When vanadium incorporated on the Si sublattice in Zn2SiO4-II (1 in 4) is calculated with DFT-PBEsol, the net spin moment of the cell is 0.926 μB and the largest spin moment on one atom is 0.701 μB. We ran DFT-HSE06 on TaCu3 in Fm-3m, #225 and found that its density of states within about 0.2 eV of the Fermi level is 0.254 states/eV per atom, its mean Fermi velocity is 5.714 10⁵ m/s, its shear modulus (Hill average) is 56.01 GPa, its Young's modulus (Hill average) is 151.9 GPa and its Poisson's ratio (Hill average) is 0.356. We ran DFT-r2SCAN on FeCo2NiN in P4/mmm, #123 and found that its electrons per atom (filled shells, Fe 3d) is 6.5, its band centre from the Fermi level (filled shells, Fe 3d) is -3.43 eV, its electrons per atom (filled shells, Co 3d) is 7.7, its band centre from the Fermi level (filled shells, Co 3d) is -2.58 eV, its electrons per atom (filled shells, Ni 3d) is 8.8 and its band centre from the Fermi level (filled shells, Ni 3d) is -1.98 eV. We ran DFT-r2SCAN on Mn6Ni16As7 in Fm-3m, #225 and found that its bulk modulus is 172 GPa. When Ta2WNbP4 in P-6m2 is calculated with DFT-PBEsol, the volume is 15 Å³ per atom. When InCmBr6 in C2, #5 is calculated with r²SCAN+rVV10, the formation energy is -1.5 eV per atom. We ran DFT-r2SCAN on Fr3MoH8 in I-42m, #121 and found that its energy above hull is 0.0 meV/atom, its density is 5.73 g/cm³ and its formation energy with spin-orbit coupling is -0.210 eV/atom. We ran DFT-r2SCAN on YScAu4Ga2 in R-3m, #166 and found that its nearest neighbours (Sc–Au) is 2.74 Å, its nearest neighbours (Au–Ga) is 2.79 Å and its nearest neighbours (Y–Au) is 2.97 Å. When holes in Ba2SrS3 in P-3m1 is calculated with HSE06 with spin–orbit coupling, the highest power factor over relaxation time (with a coefficient of at least 100 microvolt per K, 300 K) is 14 ×10¹⁰ W/(m K² s). We ran r²SCAN+rVV10 on C7H7N3O2S in P-1 and found that its elastic constant (C45) is -0.7 GPa, its elastic constant (C46) is 1.7 GPa and its elastic constant (C56) is 2.9 GPa. We ran DFT-HSE06 on the Al–vacancy pair (V_C–Al_C) in cubic diamond (C) and found that its net spin moment (charge +1) is 0 μB, its net spin moment (charge 0) is 1 μB, its net spin moment (charge -1) is 2 μB and its net spin moment (charge -2) is 1 μB. When a neutral Nb-site vacancy (v_Nb) in Nb2VW in P4/mmm, #123 (32-atom cell, from the pure elements) is calculated with r²SCAN+SOC (remark: not the ground state; doubtful: it includes the strain energy of another functional's geometry), the formation energy is 4.1 eV. When ScRh5 in Cmmm is calculated with DFT-r2SCAN, the unscreened plasma energy of free electrons is 4.95 eV, the least unscreened plasma energy over polarisations is 3.74 eV, the lowest plasmon is 9.67 eV, the plasmonic quality −ε1/ε2 at 633 nm is 0.53, the sunlight absorbed by an opaque piece is 27 % and the daylight through a 10 nm film is 13 %. We ran DFT-HSE06 on an O self-interstitial (O_i) in MgHf2O5 in Cmcm, #63 and found that its transition level above valence band (+2/+1) is 0.72 eV, its transition level below conduction band (+2/+1) is 5.73 eV, its transition level above valence band (+1/0) is 0.77 eV, its transition level below conduction band (+1/0) is 5.69 eV, its transition level above valence band (0/-1) is 3.32 eV and its transition level below conduction band (0/-1) is 3.13 eV. We ran PBEsol+DMFT on Ti5C4O in Immm and found that its largest lasting moment of a d shell in the paramagnet is 0.073 μB, its largest instantaneous moment of a d shell is 1.509 μB and its mass enhancement of the quasiparticles is 1.112. We ran r²SCAN with HSE06 band edges on N incorporated on the O sublattice (N_O) in tetragonal SrHfO3 in I4/mcm, #140 (site 4a at 0 0 0.25) (remark: The perfect crystal gains by a distortion that a defect or a carrier set off in another calculation, so it is probably unstable at 0 K, and these numbers are for the undistorted form) and found that its zero phonon line (electron capture at charge 0) is 3.69 eV, its relaxation energy (electron capture at charge 0) is 1.29 eV, its mean phonon energy (electron capture at charge 0) is 49 meV, its lower bound on the Huang Rhys factor (electron capture at charge 0) is 26.3 and its emission peak if radiative (electron capture at charge 0) is 2.40 eV. We ran r²SCAN+rVV10 with HSE06 band edges on F incorporated on the Te sublattice (F_Te) in CaAl2Te4 in P4/nbm, #125 and found that its transition level above valence band (+1/0) is 1.64 eV, its transition level below conduction band (+1/0) is 0.34 eV, its transition level above valence band (0/-1) is 1.78 eV and its transition level below conduction band (0/-1) is 0.20 eV. When Sb on Sn's site in Cu2HgSnTe4 in I-42m is calculated with r²SCAN+rVV10 with HSE06 band edges, the transition level above valence band (+1/0) is 0.31 eV and the transition level below conduction band (+1/0) is 0.08 eV. When ScMn6Fe6 in Immm, #71 is calculated with DFT-r2SCAN, the mean Bader basin volume (Sc) is 11.3 Å³, the mean Bader basin volume (Mn) is 13.3 Å³ and the mean Bader basin volume (Fe) is 13.8 Å³. When the Sr2Zn3O5(010) surface in Immm, #71 (8.4 Å film) is calculated with DFT-HSE06, the mean distance to the nearest neighbour is 2.054 Å, the distance between the film's outermost nuclei is 6.708 Å and the shortest distance between two atoms is 1.811 Å. We ran r²SCAN+rVV10 on BaMg5Sb4 in P-3m1 and found that its work of adhesion to Mg(0001) by r2SCAN+rVV10 is 0.62 J/m². When TiPH in P-6m2, #187 is calculated with DFT-r2SCAN, the field gradient Vzz (Ti) is -1.18 ×10²¹ V/m², the field gradient's asymmetry (Ti) is 0.00, the quadrupole coupling size (Ti) is 7.03 MHz, the highest NQR line (Ti) is 1.51 MHz, the field gradient Vzz (P) is 0.48 ×10²¹ V/m² and the field gradient's asymmetry (P) is 0.00. We ran DFT-r2SCAN on CaLa2In2 in P4/mbm, #127 and found that its electrons outside the atoms per formula unit is 0.10. When Cu5Te4 in P3m1, #156 (wavelength: 633, thickness: 10) is calculated with DFT-r2SCAN, the least plasma energy over polarisations is 1.88 eV, the ratio of the second-greatest to the greatest of the three principal plasma energies is 1, the reflectance at 633 nm is 36 %, the plasmonic quality −ε1/ε2 at 633 nm is 0.00, the lightness L* is 60 and the redness a* is 7. We ran r²SCAN+rVV10 on La8Bi3AsTe4 in R-3m and found that its plasma frequency is 3.20 eV, its rms Fermi velocity is 5.48 ×10⁵ m/s, its resistivity times mean free path is 27.5 ×10⁻¹⁶ Ω m², its lowest plasma frequency is 3.18 eV, its highest plasma frequency is 3.25 eV and its resistivity times mean free path along best axis is 27.0 ×10⁻¹⁶ Ω m². We ran DFT-HSE06 on Sm on Cd's site in CdZnTe2 in I-42d (remark: 4f levels left out) and found that its transition level above valence band (+1/0) is 1.86 eV and its transition level below conduction band (+1/0) is 0.01 eV. We ran PET-MAD-S 1.6+D3(BJ) (machine-learned potential) on NaInSTe in Cc and found that its lowest optical phonon at the zone centre (negative if imaginary) is 46.25 cm⁻¹. When the Ge4Re3Te3(211) surface in Im-3m, #229 is calculated with r²SCAN+rVV10, the surface energy is 1.2 J/m². We ran DFT-r2SCAN on orthorhombic BiNbO4 and found that its highest phonon frequency is 882 cm-1, its mean phonon frequency is 331 cm-1, its Debye temperature of the mean phonon frequency is 635 K, its widest phonon gap is 0 cm-1, its zero point energy is 61.5 meV/atom and its isochoric specific heat at 298 K is 0.322 J/(g K). When PdP2S6 in C2, #5 is calculated with DFT-HSE06, the theoretical layer band gap is 1.50 eV. When LiAlW4Si7N16 in R-3m, #166 is calculated with DFT-HSE06, the theoretical band gap with spin-orbit coupling is 2.41 eV. When the (110) surface of AgCu2PS4 in Pmn21 (ending in AgS over CuS, from the bulk band edges) is calculated with DFT-r2SCAN, the surface ionization energy is 5.0 eV.